r2SCAN + SOC predicts that Ag2CdSiSe3S [Cm] (remark: The undoped crystal's own electrons and holes change the coefficient by 10 μV/K or more up to 10¹⁸ per cm³ at 900 K, and the second set's often at heavier doping and lower temperature too. Those values hang on the gap, and on giving electrons and holes the same relaxation time. r2SCAN usually makes a gap too narrow. HSE06 gives these bands a gap of 1.51 eV) has a ni(600 K) of 3.3e+15 cm^-3 and a ni(900 K) of 1.4e+17 cm^-3. HSE06 + SOC predicts that Zn2Sn2As3P [C2] has a ni(600 K) of 6.7e+14 cm^-3 and a ni(900 K) of 3.3e+16 cm^-3.